DFT-HSE06 run on Er2(C2O4)(HPO3)2·4H2O in P-1 (remark: 4f levels left out) finished: theoretical minimum vertical gap between the valence and conduction bands = 5.67 eV
GW (G0W0 from r²SCAN) run on tetragonal Ba2VO4 in I4/mmm, no. 139 finished: theoretical minimum vertical gap between the valence and conduction bands = 1.89 eV, theoretical energy gap including spin-orbit interaction = 1.68 eV, QP renormalization factor Z_VBM = 0.70, Z_CBM = 0.71
DFT-HSE06 run on W26S53 in Cm finished: theoretical minimum vertical gap between the valence and conduction bands = 1.79 eV
DFT-HSE06 run on tetragonal Bi8SiF6 in P422, no. 89 finished: theoretical minimum vertical gap between the valence and conduction bands = 0.80 eV
DFT-HSE06 run on monoclinic CsAgHfS3 in P2_1/m, no. 11 finished: theoretical minimum vertical gap between the valence and conduction bands = 1.89 eV, theoretical energy gap including spin-orbit interaction = 1.81 eV, theoretical minimum direct band gap with spin-orbit coupling = 1.88 eV
DFT-HSE06 run on orthorhombic Ag3NbO4 in Pmn2_1, no. 31 finished: theoretical minimum vertical gap between the valence and conduction bands = 2.50 eV, theoretical energy gap including spin-orbit interaction = 2.49 eV
DFT-HSE06 run on cubic Tl2Si2O5 in Fm-3m, no. 225 finished: theoretical minimum vertical gap between the valence and conduction bands = 3.92 eV, theoretical energy gap including spin-orbit interaction = 3.82 eV
DFT-HSE06 run on monoclinic C5H5BClNO2 in P2_1/c, no. 14 finished: theoretical minimum vertical gap between the valence and conduction bands = 4.96 eV, theoretical energy gap including spin-orbit interaction = 4.92 eV